Calculated properties

Task: estimate the HSE06+SOC result for hole-type charge carriers in CdAl4P4Se (R3m).
Answer: S at carrier concentration 1e+18 cm⁻³ and T = 900 K 635 uV/K, S at carrier concentration 1e+19 cm⁻³ and T = 900 K 438 uV/K, S at carrier concentration 1e+20 cm⁻³ and T = 900 K 254 uV/K and S at carrier concentration 1e+21 cm⁻³ and T = 900 K 132 uV/K

Task: estimate the r2SCAN+rVV10 shifted to the HSE06 gap result for C19H14O2 (P-1).
Answer: direct-transition absorption onset at α = 1 × 10⁴ cm⁻¹ 4.38 eV, calculated E_onset − Eg 0.10 eV, direct-transition absorption onset at α = 10 × 10⁴ cm⁻¹ 4.68 eV, optical absorption coefficient for vertical transitions at a wavelength of 589 nm 0.00 per μm and limiting efficiency of a 0.5-micrometre-thick solar cell based on the direct absorption spectrum 0.0 %

Q: What does r2SCAN+rVV10 give for Cs2MnAuSe4 (Amm2)?
A: The splitting between the top valence band and the next same-spin band is 0.00 eV.

Task: estimate the r2SCAN+rVV10 result for CsAmS2 (R-3m).
Answer: formation enthalpy -1.88 eV/atom

When SrTiO3 (Pm-3m) is measured, the electronic permittivity is 6.1 (refractive index squared). When SrTiO3 (cubic, Pm-3m) is measured, the refractive index is 2.41 (mean index). When SrTiO3 (phase not stated) is measured, the size of the birefringence is 0.0024 (single crystal, fully 18O-substituted, approximate low-temperature maximum, under 1.40 kV/cm along [110], rotating analyzer).
Task: estimate the HSE result for SrTiO3 (P63/mmc).
Answer: electronic contribution to the dielectric constant 4.73, refraction index 2.17, optical birefringence 0.049, R (below Eg) 0.137 and electronic dipole polarizability 8.15 Å³ per formula unit

Q: What does r2SCAN+rVV10 give for Ta2Sb2S7 (Imm2) (at 300 K)?
A: The κL is 3.2 W m⁻¹ K⁻¹, the isotopically pure lattice thermal conductivity is 3.2 W m⁻¹ K⁻¹, the κph with boundary scattering for 100 nm grains is 1.9 W m⁻¹ K⁻¹, the lattice contribution to the thermal diffusivity is 2.2 mm²/s, the CV/V is 1.46 MJ/(m³ K) and the heat-capacity-weighted anharmonic phonon linewidth as a percentage of frequency is 1.9.

Q: What does r²SCAN give for Cu2Ga2Te3S (C2)?
A: The lattice contribution to the thermal conductivity along a at 300 K (Boltzmann transport, r2SCAN functional) is 7.50 W m⁻¹ K⁻¹, the b-axis κl at T = 300 K obtained by solving the BTE with the r²SCAN functional is 7.02 W m⁻¹ K⁻¹, the lattice thermal conductivity along the c axis at 300 K (BTE, r2SCAN) is 6.97 W m⁻¹ K⁻¹, the cutoff MFP giving half of the total lattice thermal conductivity at 300 K by the BTE with the r2SCAN meta-GGA is 114.5 nm, the κL (avg., isotopically pure, 300 K, r2SCAN-BTE) is 7.28 W m⁻¹ K⁻¹ and the fractional four-phonon contribution to the inverse lifetime of heat-carrying phonons at 300 K from Boltzmann transport theory at the r2SCAN level is 12.2 %.

Task: estimate the r²SCAN result for Ni3Ge4 (C2/m).
Answer: net spin moment 0.00 μB/atom